First-principles data

## monoclinic Ca2MgMoO6(001) surface (space group P2_1/c), terminated by 2 O, with MgMo beneath, from the bulk band edges
HSE results
valence band maximum below the vacuum level: 7.6 eV

## Ca7Nb8VF48 (space group P-1)
r²SCAN results
compression modulus: 6 GPa

## tetragonal Sr2Pd3Ga4Si (space group P-4m2)
r²SCAN results
Pd 4d PDOS per atom integrated over occupied states: 9.4
normalized first moment of the occupied Pd 4d projected density of states about EF: -3.39 eV
Ga 4s PDOS per atom integrated over occupied states: 1.3
normalized first moment of the occupied Ga 4s projected density of states about EF: -6.41 eV
Ga 4p PDOS per atom integrated over occupied states: 2.3
normalized first moment of the occupied Ga 4p projected density of states about EF: -2.92 eV

## rhombohedral Cs2HgNp3S8 (space group R3m)
r²SCAN+rVV10 results
distance between the nearest neptunium and sulfur atoms: 2.60 Å
distance between the nearest mercury and sulfur atoms: 3.25 Å
distance between the nearest cesium and sulfur atoms: 3.37 Å

## RbAg2OsBr8 (space group P-1)
r²SCAN+rVV10 results
Rb 4p PDOS per atom integrated over occupied states: 6.0
normalized first moment of the occupied Rb 4p projected density of states about EF: -10.21 eV
Ag 4d PDOS per atom integrated over occupied states: 9.8
normalized first moment of the occupied Ag 4d projected density of states about EF: -2.81 eV
Os 5d PDOS per atom integrated over occupied states: 6.2
normalized first moment of the occupied Os 5d projected density of states about EF: -3.55 eV

## monoclinic RhRuS4 (space group P2_1/c), point defect V_Rh[0], Rh-rich regime
r²SCAN results
defect formation energy: 0.4 eV

## tetragonal Ba2ZnGa4Al3 (space group P-4m2)
r²SCAN results
bare intraband plasma frequency ħω_p: 3.93 eV
minimum Drude plasma frequency over polarization directions: 2.83 eV
lowest plasmon energy: 11.94 eV
percentage of solar radiation absorbed by an opaque slab: 40 %
visible light transmittance of a 10 nm film: 17 %
hyperbolic spectral bandwidth Δ(ħω): 0.00 eV

## monoclinic Y2Zr2O7 (space group P2_1)
r²SCAN results
average Bader charge of Y: 2.25 e
average Bader charge of Zr: 2.63 e
average Bader charge of O: -1.40 e

## monoclinic Mg8Pt2In (space group C2/m)
r²SCAN results
volume: 20 Å³ per atom

## tetragonal Hf8Ir2AgAu (space group I4/mmm)
optB88-vdW results
remark: doubtful: it includes the strain energy of another functional's geometry
formation energy per atom: -0.5 eV atom⁻¹

## tetragonal La2RhPt3Sn4 (space group P-4m2)
r²SCAN results
Vzz(La): 3.84 ×10²¹ V/m²
quadrupole asymmetry parameter for lanthanum: 0.06
abs(CQ) for La: 19.1 MHz
highest-frequency La NQR line: 4.09 MHz
Vzz(Rh): 0.30 ×10²¹ V/m²
quadrupole asymmetry parameter for rhodium: 0.00

## tetragonal GaTiTaO6(100) surface (space group P4_2nm)
r²SCAN results
E_surf: 1.1 J/m^2

## Rh4IrAl5 (space group P4/mmm)
r²SCAN results
Rh 4d PDOS at EF (states/eV/Rh atom): 0.31
Ir 5d PDOS at EF (states/eV/Ir atom): 0.21
Al 3p PDOS at EF (states/eV/Al atom): 0.12

## orthorhombic ordered W0.5Mo0.5S2 (space group Amm2), point defect Mo_i
r²SCAN+rVV10 with HSE06 band edges results
number of unpaired electrons (q = +1): 1
number of unpaired electrons (q = 0): 0.00
number of unpaired electrons (q = -1): 1

## K2Th(BO3)2 (space group R-3m)
HSE results
calculated energy gap: 5.6 eV

## orthorhombic Co2Pt (space group Cmcm), double counting: fixed, bands: r2scan, kelvin: 600
r²SCAN+DMFT at 600 K with a fixed double counting, paramagnetic, with an assumed rate for phonons results
DMFT resistivity at 600 K: 29 μΩ-cm